## rhombohedral ZnCP2 [#166]
PBEsol+D3(BJ) results
enthalpy of formation: 0.6 eV per atom